Computed values

Formula	Symmetry	System	Functional	Remark	Result	observed
non-crystalline La0.93Ti0.07Ox	-	-	r2SCAN+rVV10	a learned potential made the glass	density 6.032 g/cm3; E 72.794 GPa; mean number of nearest neighbours around a cation 6.200; average bond length d_avg 2.414 Å; ΔE_form -3.641 eV atom⁻¹	-
Y3Co2Ni7	R-3m	-	DFT (r2SCAN)	-	density 7.72 g/cm3	-
CuN2Se2Zr2	P2/m, monoclinic	-	DFT (PBEsol)	-	density 6.34 g/cm3; E_compound − E_competing phases 85 meV per atom; N(EF) 0.36 per eV per atom	-
pseudobrookite-type O5Sc2Ti	-	-	DFT (r2SCAN)	-	density 3.62 g/cm3; cohesive energy 7.02 eV atom⁻¹	-
Er2S4Zn	Pnma, orthorhombic	-	r2SCAN+rVV10	-	density 5.44 g/cm3; E_compound − E_competing phases 20 meV per atom	-
NbTiVW	F-43m, cubic	biaxial ε∥ = -1.5%, (001) plane	DFT (r2SCAN)	-	density 9.939 g/cm3; avg. NN distance rNN 2.732 Å; minimum distance from V to its nearest neighbors 2.732 Å; distance from V to its farthest first-shell neighbor 2.732 Å; ε⊥ (normal to the (001) plane) 1.742 %	-
amorphous Si44Al23B19Ti14 oxide	-	-	r2SCAN+rVV10	a learned potential made the glass	density 2.493 g/cm3; E 72.299 GPa; mean number of nearest neighbours around a cation 3.963; average bond length d_avg 1.654 Å; ΔE_form -2.956 eV atom⁻¹	-
Sr7Pb3N2	Pmna	-	DFT (r2SCAN)	-	density 5.88 g/cm3; E_compound − E_competing phases -33 meV per atom; cohesive energy 3.34 eV atom⁻¹; N(EF) 0.39 per eV per atom	-
Be3P2	I-42d	-	r2SCAN+rVV10	-	density 2.26 g/cm3; cohesive energy 4.08 eV atom⁻¹	Be3P2 (Mn2O3 type, Ia-3): density 2.234 g/cm³
Au2BaSi2Sr	P-6m2, hexagonal	(2+2) SL	DFT (r2SCAN)	-	density 7.244 g/cm3; avg. NN distance rNN 2.809 Å; cell length a 4.306 Å; length of lattice vector c 19.28 Å; average distance d_avg from Sr to the 12 nearest atoms 3.387 Å; average distance d_avg from Ba to the 12 nearest atoms 3.539 Å	-
C2Ga2HfNb3	P3m1, trigonal	-	r2SCAN+rVV10	-	density 8.76 g/cm3; E_compound − E_competing phases 16 meV per atom; cohesive energy 6.75 eV atom⁻¹; N(EF) 0.35 per eV per atom	-
Ga4In2O9	P6_3/mcm, hexagonal	-	DFT (r2SCAN)	-	density 6.55 g/cm3; E_compound − E_competing phases 25 meV per atom; cohesive energy 4.77 eV atom⁻¹	-
Ag	Im-3m	+2.4% uniaxial strain along [001]	DFT (r2SCAN)	-	density 10.32 g/cm3; avg. NN distance rNN 2.826 Å; minimum distance from Ag to its nearest neighbors 2.826 Å; distance from Ag to its farthest first-shell neighbor 2.826 Å; mean strain normal to the load axis -1.417 %	unstrained Ag (phase not stated): density 10.5 g/cm³ (293 K, cubic)
MgOSc3	Pm-3m, cubic	-	DFT (r2SCAN)	-	density 3.24 g/cm3; E_compound − E_competing phases -21 meV per atom; cohesive energy 4.65 eV atom⁻¹; N(EF) 0.52 per eV per atom	-
amorphous Si78Ca22 oxide	-	-	r2SCAN+rVV10	a learned potential made the glass	density 2.497 g/cm3; E 67.130 GPa; mean number of nearest neighbours around a cation 4.417; average bond length d_avg 1.856 Å; ΔE_form -3.062 eV atom⁻¹	-
CeTiGe3	P63/mmc	-	DFT (r2SCAN)	-	density 6.76 g/cm3; E_compound − E_competing phases -57 meV per atom; cohesive energy 4.80 eV atom⁻¹; N(EF) 0.32 per eV per atom	-
MgSb2Zn2	P-3m1, trigonal	-	DFT (r2SCAN)	-	density 5.65 g/cm3; E_compound − E_competing phases 20 meV per atom; cohesive energy 2.14 eV atom⁻¹; N(EF) 0.11 per eV per atom	-
CaIr2O5	Pm	-	DFT (r2SCAN)	-	density 9.29 g/cm3; E_compound − E_competing phases 78 meV per atom; cohesive energy 5.28 eV atom⁻¹; N(EF) 0.28 per eV per atom	-
Nb3O6V2	R3, rhombohedral	-	r2SCAN+U	-	density 6.13 g/cm3; E_compound − E_competing phases 19 meV per atom	-
a-Fe0.6B0.32Ta0.08	-	-	DFT (r2SCAN)	a learned potential made the glass	density 8.388 g/cm3; ΔE_form -0.046 eV atom⁻¹	-
non-crystalline Ge0.49Te0.29Se0.22	-	-	r2SCAN+rVV10	a learned potential made the glass	density 5.22 g/cm3	-
Ga2S4Zn	P-1, triclinic	-	DFT (r2SCAN)	-	density 3.74 g/cm3; E_compound − E_competing phases 101 meV per atom; cohesive energy 3.50 eV atom⁻¹	Ga2S4Zn (defect chalcopyrite, I-4): density 3.8 g/cm³ (structure assignment uncertain)
Cd5Cs4Cu2S8	Pnc2, orthorhombic	-	DFT (r2SCAN)	-	density 4.53 g/cm3; E_compound − E_competing phases 5 meV per atom; cohesive energy 3.05 eV atom⁻¹	-
C4Ca2Co5	Fmmm, orthorhombic	-	DFT (r2SCAN)	-	density 5.99 g/cm3	-